{"compound": "Y2BaSe4", "space_group": "Pnma", "method": "r²SCAN+rVV10", "one-dimensional r.m.s. amplitude of vibration of barium atoms at 298 K [angstrom]": 0.098, "one-dimensional r.m.s. amplitude of vibration of yttrium atoms at 298 K [angstrom]": 0.091, "one-dimensional r.m.s. amplitude of vibration of selenium atoms at 298 K [angstrom]": 0.094}
{"compound": "Be12Cr", "space_group": "I4/mmm", "method": "r²SCAN", "one-dimensional r.m.s. amplitude of vibration of chromium atoms at 298 K [angstrom]": 0.060, "one-dimensional r.m.s. amplitude of vibration of beryllium atoms at 298 K [angstrom]": 0.075}
{"compound": "Ca3K2Si3O10", "space_group": "C2/c", "method": "r²SCAN", "one-dimensional r.m.s. amplitude of vibration of potassium atoms at 298 K [angstrom]": 0.104, "one-dimensional r.m.s. amplitude of vibration of calcium atoms at 298 K [angstrom]": 0.088, "one-dimensional r.m.s. amplitude of vibration of silicon atoms at 298 K [angstrom]": 0.069, "one-dimensional r.m.s. amplitude of vibration of oxygen atoms at 298 K [angstrom]": 0.100}
{"compound": "Th2N2Se", "space_group": "P-3m1", "method": "r²SCAN", "one-dimensional r.m.s. amplitude of vibration of thorium atoms at 298 K [angstrom]": 0.060, "one-dimensional r.m.s. amplitude of vibration of nitrogen atoms at 298 K [angstrom]": 0.077, "one-dimensional r.m.s. amplitude of vibration of selenium atoms at 298 K [angstrom]": 0.079}
{"compound": "half-Heusler BiNiSc", "space_group": "F-43m", "method": "r²SCAN", "one-dimensional r.m.s. amplitude of vibration of scandium atoms at 298 K [angstrom]": 0.077, "one-dimensional r.m.s. amplitude of vibration of nickel atoms at 298 K [angstrom]": 0.078, "one-dimensional r.m.s. amplitude of vibration of bismuth atoms at 298 K [angstrom]": 0.070}
{"compound": "hexagonal GaInO3", "method": "r²SCAN", "one-dimensional r.m.s. amplitude of vibration of indium atoms at 298 K [angstrom]": 0.067, "one-dimensional r.m.s. amplitude of vibration of gallium atoms at 298 K [angstrom]": 0.060, "one-dimensional r.m.s. amplitude of vibration of oxygen atoms at 298 K [angstrom]": 0.072}
{"compound": "Cs2PdSb2", "space_group": "Cmcm", "method": "r²SCAN+rVV10", "one-dimensional r.m.s. amplitude of vibration of cesium atoms at 298 K [angstrom]": 0.184, "one-dimensional r.m.s. amplitude of vibration of palladium atoms at 298 K [angstrom]": 0.174, "one-dimensional r.m.s. amplitude of vibration of antimony atoms at 298 K [angstrom]": 0.165}
{"compound": "MoTaHfO6", "space_group": "P-31c", "method": "r²SCAN+U", "one-dimensional r.m.s. amplitude of vibration of hafnium atoms at 298 K [angstrom]": 0.066, "one-dimensional r.m.s. amplitude of vibration of tantalum atoms at 298 K [angstrom]": 0.060, "one-dimensional r.m.s. amplitude of vibration of molybdenum atoms at 298 K [angstrom]": 0.054, "one-dimensional r.m.s. amplitude of vibration of oxygen atoms at 298 K [angstrom]": 0.071}
{"compound": "ZrSr6O8", "space_group": "Fm-3m", "method": "r²SCAN", "one-dimensional r.m.s. amplitude of vibration of strontium atoms at 298 K [angstrom]": 0.081, "one-dimensional r.m.s. amplitude of vibration of zirconium atoms at 298 K [angstrom]": 0.061, "one-dimensional r.m.s. amplitude of vibration of oxygen atoms at 298 K [angstrom]": 0.082}
{"compound": "β-K2Te2", "space_group": "P63/mmc", "method": "r²SCAN+rVV10", "one-dimensional r.m.s. amplitude of vibration of potassium atoms at 298 K [angstrom]": 0.178, "one-dimensional r.m.s. amplitude of vibration of tellurium atoms at 298 K [angstrom]": 0.169}
{"compound": "Bi2Sn2Se5", "space_group": "P-3m1", "method": "r²SCAN+rVV10", "one-dimensional r.m.s. amplitude of vibration of bismuth atoms at 298 K [angstrom]": 0.117, "one-dimensional r.m.s. amplitude of vibration of tin atoms at 298 K [angstrom]": 0.123, "one-dimensional r.m.s. amplitude of vibration of selenium atoms at 298 K [angstrom]": 0.107}
{"compound": "GaCu2Ca2", "space_group": "Immm", "method": "r²SCAN", "one-dimensional r.m.s. amplitude of vibration of calcium atoms at 298 K [angstrom]": 0.107, "one-dimensional r.m.s. amplitude of vibration of copper atoms at 298 K [angstrom]": 0.108, "one-dimensional r.m.s. amplitude of vibration of gallium atoms at 298 K [angstrom]": 0.106}